DFT results

| compound | symmetry | method | remark | magnetic moment per formula unit [μB] |
|---|---|---|---|---|
| monoclinic Rh₃Pt₂Co₂ | Cm | GGA-PBEsol | another spin order may be lower | 4.27 |
| Li2ZnSiSe4 | Pmn21 | r²SCAN+rVV10 | - | 0.00 |
| hexagonal Zn₃Pt₂Nd | P6/mmm | r²SCAN | another spin order may be lower | 3.44 |
| ilmenite-type sodium manganese trichloride | - | r²SCAN+rVV10 | other calculations of this phase find no net moment | 5.0 |
| hexagonal BeLaSi | P6₃/mmc | GGA-PBE | - | 0.00 |
| hexagonal LaC₆ | P6₃/mmc | r²SCAN+rVV10 | - | 0.00 |
| monoclinic ReTl₂Cl₂Br₄ | C2/m | GGA-PBEsol | not the ground state | 3.00 |
| ScReNi4 | F-43m | WC | another spin order may be lower | 2.64 |
| monoclinic Ni₂ErB₂ | C2/c | GGA-PBE | 4f moments left out | 0.00 |
| monoclinic nickel niobate (NiNb₂O₆) | C2/m | vdW-DF | other calculations of this phase find no net moment | 2.00 |
| hexagonal rubidium hydrogen selenide (RbHSe) | P6₃mc | r²SCAN | - | 0.00 |
| tetragonal beryllium selenate (BeSeO₄) | I4̄ | r²SCAN | - | 0.00 |
| orthorhombic Bi₈Pd₄Ca₃ | Pbam | r²SCAN+rVV10 | - | 0.00 |
| hexagonal Pt₂NiCo | P6̄m2 | SOGGA | another spin order may be lower | 3.28 |
| LaNiO3 | R-3c | r²SCAN | - | 1.0 |
| hexagonal Ba₃GeO | P6₃/m | HSE | - | 0.00 |